First-principles data

| Crystal | Space group | Method | Result |
|---|---|---|---|
| cubic TaNaO3 | - | DFT-LDA | conventional cell volume (Z = 1) 60.45 Å³ |
| CdPd2Mg | Fm-3m, No. 225 | r²SCAN+D3(BJ)-ATM | unit cell volume 259.1 Å³; number of formula units Z 4; volume per atom 16.20 Å³ |
| ordered PdNiSi0.5Ge1.5 | Pm, No. 6 | SevenNet-0 (machine-learned potential) | unit-cell volume (8 atoms) 117.7 Å³ |
| Mn2B | I4/mcm, No. 140 | GGA-PBE | cell volume (12 atoms) 106.3 Å³ |
| Ag2SbSeS2 | Cmc21, No. 36 | r²SCAN+rVV10 | unit cell volume (Z = 4) 607.4 Å³ |
| Ga5AgZr | P4/mmm, No. 123 | PET-OMat-S (machine-learned potential) | unit cell volume (7 atoms) 131.2 Å³ |
| orthorhombic SnZnN2 | Pna21, No. 33 | r²SCAN+rVV10 | unit cell volume (Z = 4) 213.6 Å³ |
| BaCa4Te5 | P63/mmc | r²SCAN+rVV10 | volume of the conventional unit cell (20 atoms) 682.6 Å³ |
| AgAl3P2Te2 | P-4m2 | r2SCAN meta-GGA | cell volume V 201.3 Å³; number of atoms in the cell 8; volume per atom 25.16 Å³ |
| CuIrSc2 | Fm-3m, No. 225 | HSE06 hybrid DFT | unit cell volume 269.5 Å³; number of formula units Z 4 |
| TiNaKF6 | P63mc, No. 186 | r2SCAN meta-GGA | unit cell volume 309.2 Å³; number of formula units Z 2 |
| GaNbTe4 | P2/m | PBE+D3(BJ) | cell volume (6 atoms) 161.7 Å³; volume per atom 26.96 Å³ |
| InB3Sb2As2 | Amm2, No. 38 | MACE-MPA-0 (machine-learned potential) | unit-cell volume (Z = 2) 311.9 Å³ |
| ZnBaCl4 | Pbcn, No. 60 | HSE06 hybrid DFT | cell volume (24 atoms) 699.9 Å³; volume per atom 29.16 Å³ |
| BeClF | I-4, No. 82 | r2SCAN meta-GGA | volume of the unit cell 426.0 Å³; number of formula units Z 8 |
| ordered CsEuP0.5As0.5 | P4mm, No. 99 | r2SCAN meta-GGA | cell volume (6 atoms) 229.2 Å³; volume per atom 38.20 Å³ |